DFT results

[PBEsol] SrCaN (space group R3m): resistivity of a square wire of width 8 nm at 300 K = 28.8 uOhm cm